Computed values

Sn2MnEr (#55) / DFT-r2SCAN / magnitude of the Mn spin magnetic moment with spin-orbit coupling, excluding 4f moments: 3.87 Bohr magnetons / net non-4f spin moment including spin–orbit interaction: 3.67 μB per formula unit